## Cu1 Gd3 In2 Mg3 (P-62m, no. 189)
r²SCAN results
E_f: -0.38 eV atom⁻¹

## C2 Cu1 Mn4 Zn1 (P-6m2, no. 187)
r²SCAN results
E_f: -0.03 eV atom⁻¹

## ordered Be₃Cd₀.₅Hg₀.₅S₄ (F-43m, no. 216)
r²SCAN results
E_f: -0.94 eV atom⁻¹

## Cd1 O4 Sc2 (P-42m, no. 111)
r²SCAN results
E_f: -2.79 eV atom⁻¹

## Y3HfN4 (Cmmm)
r²SCAN results
E_f: -1.97 eV atom⁻¹

## ordered Mg₀.₅Zn₀.₅Ni (Fm-3m, no. 225)
r²SCAN results
E_f: -0.17 eV atom⁻¹

## ordered Ba₀.₅Sr₀.₅WO₄ (I-4m2, no. 119)
HSE results
E_f: -2.65 eV atom⁻¹

## Pd1 Si3 Sr1 (I4mm, no. 107)
PET-OMAD-S (machine-learned potential) results
E_f: -0.61 eV atom⁻¹

## Bi6 Na1 Zn1 (R-3m, no. 166)
r²SCAN results
E_f: -0.07 eV atom⁻¹

## As1 Te1 Ti1 (Immm, no. 71)
r²SCAN+rVV10 results
E_f: -0.79 eV atom⁻¹

## spinel MnFe₂O₄
BEEF-vdW, with its ensemble's spread results
E_f: -1.43 eV atom⁻¹
observed: formation enthalpy -1226.3 kJ/mol (298 K)

## Ba1 O6 Sc1 Sr1 Ti1 (F-43m, no. 216)
HSE results
E_f: -3.01 eV atom⁻¹